| formula | space group | theory | result |
|---|---|---|---|
| monoclinic CuAgBi₂O₄ (copper silver bismuth oxide) | #12 | SevenNet-l3i5 (machine-learned potential) | unit cell volume 290.6 Å³; number of formula units Z 2; volume per atom 18.16 Å³ |
| orthorhombic Y₂HfSe₅ (yttrium hafnium selenide) | #62 | r2SCAN | unit cell volume (Z = 4) 745.6 Å³ |
| orthorhombic NiTeO₄ | #74 | r²SCAN+U+rVV10 | unit cell volume 319.2 Å³; number of formula units Z 4 |
| W3Mo | Fm-3m | MACE-MPA-0 (machine-learned potential) | unit cell volume 255.1 Å³; number of formula units Z 4 |